Formula & Symmetry & Functional & Result \\
\hline
Cu2MnIn & Fm-3m & HSE06+D3 & unit cell volume 232.2 Å³; number of formula units Z 4 \\
tetragonal PbSc$_2$HfO$_6$ & P4/mmm, #123 & SevenNet-0 (machine-learned potential) & cell volume 129.0 Å³; number of atoms in the cell 10 \\
rhombohedral SrSb$_2$Sc$_2$O$_7$ & R32, #155 & r²SCAN+D3(BJ) & unit cell volume (hexagonal axes) 650.4 Å³; number of atoms in the cell 36; volume per atom 18.07 Å³ \\
monoclinic W$_2$Mo$_2$NbCrC$_6$ & Cm, #8 & HISS & conventional cell volume (Z = 2) 239.1 Å³ \\